Simulation summary

hexagonal SrPdAl [P-62m] | PBEsol | unit cell volume (9 atoms): 195.1 Å³
trigonal Cr2NbO6 [P312] | PBE | unit cell volume: 92.97 Å³ | number of formula units Z: 1
monoclinic Cs2CuNbTe4 [C2] | r2SCAN+rVV10 | unit cell volume: 620.6 Å³ | number of formula units Z: 2
KN3 [R-3m] | HSE06 | unit cell volume (hexagonal axes, Z = 3): 250.6 Å³ | volume per atom: 20.88 Å³
tetragonal Cd2ZnSe3 [I-4m2] | PBE | unit cell volume: 329.2 Å³ | number of formula units Z: 2
NaLi2AgI4 [Aem2] | PET-MAD-S 1.6 (machine-learned potential) | unit cell volume (Z = 4): 1144 Å³
cubic Ba2BiTaO6 [Fm-3m] | r2SCAN-L | unit cell volume: 640.2 Å³ | number of atoms in the cell: 40
Sn [P6/mmm] | PBEsol | unit cell volume (1 atom): 26.85 Å³
tetragonal PtNiGeSi [P4mm] | PBEsol | unit cell volume: 54.79 Å³ | number of atoms in the cell: 4
Ti2VSi2 [P4/mbm] | MS-PBEl | unit cell volume (Z = 2): 145.9 Å³
orthorhombic ordered Sn0.125Ge0.625Si0.25 [Cmm2] | PET-OMAD-S (machine-learned potential) | unit cell volume (16 atoms): 373.6 Å³ | volume per atom: 23.35 Å³
tetragonal PtGe4S3Te2 [I4mm] | r2SCAN | unit cell volume (Z = 2): 445.1 Å³
tetragonal MgZr2Rh [P4mm] | MS-B86bl | unit cell volume (Z = 1): 79.10 Å³
CrPd9In2 [P4/mmm] | r2SCAN | unit cell volume (Z = 1): 186.6 Å³
hexagonal Hf2BeGeTe [P-6m2] | r2SCAN+rVV10 | unit cell volume (Z = 1): 90.45 Å³
tetragonal yttrium tantalate [P-4m2] | PBE | unit cell volume: 69.46 Å³ | number of atoms in the cell: 6
KB2BiO6 [R-3] | PBEsol | unit cell volume (hexagonal axes): 406.1 Å³ | number of formula units Z: 3
orthorhombic C6H3I3 [P212121] | PET-MAD-S 1.6+D3(BJ) (machine-learned potential) | unit cell volume (48 atoms): 886.0 Å³
tetragonal Li2AlInSe4 [I-4] | LDA | unit cell volume: 376.0 Å³ | number of formula units Z: 2
orthorhombic ordered Hf0.5Ti0.5O2 [Pmmm] | PBEsol | unit cell volume: 137.5 Å³ | number of atoms in the cell: 12
Ti2Se3 [R-3m] | LDA | unit cell volume (hexagonal axes, 15 atoms): 293.7 Å³
rhombohedral ordered Ba0.5Sr0.5Zn [R3m] | WC | unit cell volume (hexagonal axes, 12 atoms): 408.4 Å³
orthorhombic TaSi3CGe3 [Pmm2] | r2SCAN | unit cell volume: 151.4 Å³ | number of formula units Z: 1
rhombohedral CaTlScN2 [R3m] | PET-OMAD-S (machine-learned potential) | unit cell volume (hexagonal axes): 233.9 Å³ | number of formula units Z: 3